Simulation summary

compound & symmetry & system & functional & result \\
\hline
SnZn$_2$Ti$_3$ & P4/mmm & - & DFT (r2SCAN) & lowest q = 0 optical phonon frequency ν$_{opt}$ (minus sign if imaginary) 84.68 cm⁻¹ \\
Ru$_2$CoV & P4/mmm & - & DFT (r2SCAN) & unscreened Drude plasma energy 5.53 eV; lowest bare plasma energy over all polarisations 4.82 eV; lowest bulk plasmon energy 11.95 eV; LSPR quality factor −ε′/ε″ (λ = 633 nm) 0.20; fraction of incident sunlight absorbed by an opaque specimen 28 %; visible light transmittance of a 10 nm film 7 % \\
Zr$_3$Nd$_2$O$_8$Br$_2$ & Pbcn & - & r2SCAN+rVV10 & density ρ 5.70 g/cm³; formation energy with respect to competing phases 117 meV atom⁻¹ \\
CrCu3 & Pm-3m & on the lattice of CrIr3 & BEEF-vdW & C$_{12}$ 67.43 GPa; C$_{44}$ 51.51 GPa; maximum local spin moment 3.664 μB; polycrystalline Poisson's ratio ν (Hill average) 0.310; speed of sound (longitudinal, polycrystalline) 4.209 km/s; polycrystalline transverse sound velocity 2.208 km/s \\
Cu$_3$Pt$_2$Rh$_2$ & C2/m & with the lattice vectors of Co$_2$Pt$_2$Cu$_3$ & hybrid DFT (HSE06) & computed E$_g$ 0.00 eV \\
K3SmTb2O6 & C2/m & - & DFT (r2SCAN) & hole effective mass along a 1.7 mₑ; m$_h$* along b 1.8 mₑ; hole effective mass m$_h$* normal to the (001) plane 7.4 mₑ \\
SnSrTeO$_6$ & P312 & point defect N$_\text{O}$ & hybrid DFT (HSE06) & (1+/0) donor level above the valence band 1.14 eV; (1+/0) donor level below the conduction band 3.45 eV; (0/1-) acceptor level above the valence band 3.00 eV; (0/1-) acceptor level below the conduction band 1.59 eV \\
ZrFeCoP2 & I-4m2 & - & DFT (r2SCAN) & average iron spin moment with its induced spin polarisation included 1.22 μB; average cobalt spin moment with its induced spin polarisation included 0.43 μB \\